Simulation summary

With HSE06, we obtain for the (210) facet of rock-salt potassium hydride (KH termination above KH, from the bulk band edges) a surface ionisation energy of 4.57 eV.

Calculations on the (100) surface of Ag2CdGeTe2Se2 (C2) (ending in half a plane of Ag over Te, from the bulk band edges) with HSE06 yield a surface ionisation energy of 5.21 eV.

With HSE06, we obtain for the (11-1) facet of SrP2 (P2_1/c) (P termination above P, Sr and P, from the bulk band edges) a surface ionisation energy of 3.98 eV.

Calculations on the (110) surface of Pd(SO4)2 (C2/m) (ending in O over O and S, from the bulk band edges) with HSE06 yield a surface ionisation energy of 9.83 eV.

With r2SCAN, we obtain for the (11-20) facet of Mg3IrO6 (R-3) (a half-occupied layer of Mg termination above O, from the bulk band edges) a surface ionisation energy of 5.94 eV.

With PBEsol, we obtain for the (100) surface of BeZnS2 (Pna21) (9.3 Å film) a surface ionisation energy of 6.20 eV.

Calculations on the (10-11) facet of Mg(CH5N3)6(BH4)2 (R-3) with r²SCAN+rVV10 yield a surface ionisation energy of 5.57 eV.

With HSE06, we obtain for the (010) facet of FeAlO(PO4) (P2_1/c) (O termination above AlO2, from the bulk band edges) a surface ionisation energy of 7.18 eV.